First-principles data

## Ag3Pt5 (space group No. 38)
HISS results
unit cell volume (Z = 2): 252.1 Å³

## L21 InAu2Y
DFT-PBEsol results
unit-cell volume (16 atoms): 325.9 Å³

## Co4Pt4Ge (space group No. 139)
SevenNet-0 (machine-learned potential) results
conventional cell volume (18 atoms): 244.4 Å³

## Lu2PSe (space group I41/amd)
r2SCAN+rVV10 results
cell volume V: 340.5 Å³
number of formula units Z: 4

## Co2Nb (space group No. 194)
hybrid DFT (HSE06) results
remark: doubtful
unit cell volume (12 atoms): 162.6 Å³

## Na2Sb2Se3S (space group No. 6)
DFT (r2SCAN) results
cell volume V: 200.4 Å³
number of formula units Z: 1

## PbZrO4 (space group No. 65)
DFT-PBEsol results
conventional cell volume: 160.9 Å³
number of atoms in the cell: 12

## FeAu2F8 (space group P21/c)
PBE+U results
conventional cell volume (Z = 2): 348.9 Å³

## Re2MoS5Te (space group Cm)
BEEF-vdW results
cell volume V: 371.6 Å³
number of atoms in the cell: 18

## Hg2AgI5 (space group No. 1)
DFT (r2SCAN) results
volume of the conventional unit cell: 340.0 Å³
number of formula units Z: 1
volume per atom: 42.50 Å³

## SrInCrO4 (space group I4mm)
CHGNet 0.3.0 (machine-learned potential) results
remark: not the ground state
unit cell volume: 180.7 Å³
number of formula units Z: 2

## Al2In3Tl3S8 (space group No. 9)
r2SCAN+rVV10 results
volume of the unit cell: 1658 Å³
number of formula units Z: 4
volume per atom: 25.91 Å³

## ordered Hf0.5Ti0.5N (space group No. 123)
DFT (LDA) results
unit cell volume: 40.99 Å³
number of atoms in the cell: 4

## Tl2SCl4Br2 (space group No. 139)
hybrid DFT (HSE06) results
unit cell volume (Z = 2): 517.2 Å³

## Rb2HfF4Cl2 (space group C2/m)
TM results
unit cell volume (18 atoms): 377.0 Å³

## GaInMg5 (space group No. 123)
DFT (r2SCAN) results
unit-cell volume (7 atoms): 153.9 Å³